[diffusion Monte Carlo on cohesion (with LDA's fixed nodes, against r2SCAN)] CaIrO3-type NaMgF3: change in cohesive energy on going from DFT to diffusion QMC = -0.03 eV atom⁻¹
[diffusion Monte Carlo on cohesion (with LDA's fixed nodes, against r2SCAN+rVV10)] ScBePS (space group P3m1): change in cohesive energy on going from DFT to diffusion QMC = -0.38 eV atom⁻¹